First-principles data

Within PBEsol, Li2GaBSe4 (space group I-4, no. 82) (same cell size and shape as Li2GaBS4) is found to have a softest optical mode frequency at q = 0 (negative if unstable) of 56.66 cm-1, a ⟨ε_∞⟩ of 6.571, a n_avg (long-wavelength limit, mean over directions) of 2.563 and a birefringence Δn (n_e − n_o) of 0.019.